Computed values

DFT (PBEsol) gives tetragonal SnGa2CdAs4 in No. 121 a net moment of 0.00 μB/atom.
r2SCAN+U gives triclinic MnAg2NaCl6 in No. 1 a net moment of 0.40 μB/atom.